Ba2PdPtH8 [C2/m] by RPA@r2SCAN -> enthalpy of formation -0.49 eV/atom
orthorhombic LaIrPt [Imma] by r²SCAN -> enthalpy of formation -0.96 eV/atom